Simulation summary

According to r2SCAN, Ir3La2Ge (space group R-3m) has a field gradient Vzz (La) of 7.29 ×10²¹ V/m², a field gradient's asymmetry (La) of 0.00, a quadrupole coupling size (La) of 36.3 MHz, a highest NQR line (La) of 7.78 MHz and a field gradient's asymmetry (Ge) of 0.00. According to r²SCAN+rVV10, HfTe5 (hafnium pentatelluride) (space group Cmcm) has a field gradient Vzz (Hf) of -6.75 ×10²¹ V/m², a field gradient's asymmetry (Hf) of 0.06, a quadrupole coupling size (Hf) of 550 MHz and a highest NQR line (Hf) of 118 MHz. At the r2SCAN level, Ag2Rb3F9 (space group P-3m1) shows a field gradient Vzz (Ag) of 0.28 ×10²¹ V/m² and a field gradient's asymmetry (Ag) of 0.00. According to r2SCAN, Remeika phase Sn13Rh4Sm3 has a field gradient Vzz (Rh) of 1.60 ×10²¹ V/m² and a field gradient's asymmetry (Rh) of 0.00. According to r2SCAN, IrK3O4 (space group I4/mmm) has a field gradient Vzz (O) of -2.35 ×10²¹ V/m², a quadrupole coupling size (O) of 1.45 MHz and a highest NQR line (O) of 0.436 MHz. According to r²SCAN+rVV10, Li3Rb3Sb2 (space group R-3m) has a field gradient Vzz (Li) of -0.37 ×10²¹ V/m², a field gradient's asymmetry (Li) of 0.06, a quadrupole coupling size (Li) of 0.359 MHz, a highest NQR line (Li) of 0.179 MHz, a field gradient Vzz (Sb) of -1.30 ×10²¹ V/m² and a field gradient's asymmetry (Sb) of 0.00. At the r2SCAN level, Rh5CsSe8 (space group C2/m) shows a field gradient Vzz (Cs) of 8.13 ×10²¹ V/m², a field gradient's asymmetry (Cs) of 0.93, a quadrupole coupling size (Cs) of 0.674 MHz and a highest NQR line (Cs) of 0.131 MHz. At the r2SCAN level, Pt6Ir2Rh (space group Fmmm) shows a field gradient Vzz (Rh) of -1.43 ×10²¹ V/m² and a field gradient's asymmetry (Rh) of 0.53.